[hybrid DFT (HSE06)] a-HfSiO4, Hf-site Bi (Bi_Hf), average over sites (remark: this method failed its lab check; a learned potential made the glass): (0/+) donor level above the valence band = 1.59 eV, (0/+) donor level below the conduction band = 4.35 eV, (-/0) acceptor level above the valence band = 1.19 eV, (-/0) acceptor level below the conduction band = 4.75 eV, (2-/-) double acceptor level above the valence band = 5.17 eV, (2-/-) double acceptor level below the conduction band = 0.77 eV
[hybrid DFT (HSE06)] orthorhombic Co2Sc2O3Se2 (Immm): computed bandgap energy = 0.32 eV
[DFT (r2SCAN)] orthorhombic CoRh3 (Imm2): Re(ε) at 633 nm = -20, imaginary part of the relative permittivity at 633 nm = 39
[DFT (r2SCAN)] triclinic Ni8Pt6Al (P-1): number of 3d electrons per nickel atom in filled states = 8.8, occupied Ni 3d band centre relative to EF = -2.07 eV, number of 5d electrons per platinum atom in filled states = 9.0, occupied Pt 5d band centre relative to EF = -3.91 eV, number of 3p electrons per aluminum atom in filled states = 2.4, occupied Al 3p band centre relative to EF = -4.79 eV
[DFT (r2SCAN)] orthorhombic Sc6NiGa5 (Cmmm), (010) face, film thickness 20.8 Å: mean nearest-neighbor separation = 2.780 angstrom, slab thickness between the outermost nuclei = 18.97 angstrom, shortest interatomic distance = 2.475 angstrom
[DFT (r2SCAN)] tetragonal Ti12ZnGa3 (P4/mmm): Vzz(Zn) = -0.16 ×10²¹ V/m², zinc electric field gradient (EFG) asymmetry parameter = 0.00, magnitude of e²qQ/h at the Zn site = 0.476 MHz, highest Zn NQR frequency = 0.143 MHz
[DFT (r2SCAN)] YPdCuGa2 (I-4m2): absorption cross section per unit volume of a small sphere in water from 400 to 700 nm = 33 μm²/μm³, absorption cross section per unit volume of a small sphere in water from 700 to 1350 nm = 3.4 μm²/μm³
[DFT (r2SCAN)] tetragonal ZrAu2 (I4/mmm): site-averaged Zr spin moment (incl. induced contributions) = 0.36 μB